DFT-r2SCAN run on ScRu2 (space group P63/mmc) finished: heat capacity Cp at 300 K = 73.8 J/(mol K), heat capacity per unit mass at 300 K = 0.298 J/(g K), molar electronic heat capacity Ce = 2.1 J/(mol K)
DFT-r2SCAN run on Heusler Ni₂ZrIn finished: heat capacity Cp at 300 K = 100.0 J/(mol K), heat capacity per unit mass at 300 K = 0.310 J/(g K), molar electronic heat capacity Ce = 2.0 J/(mol K)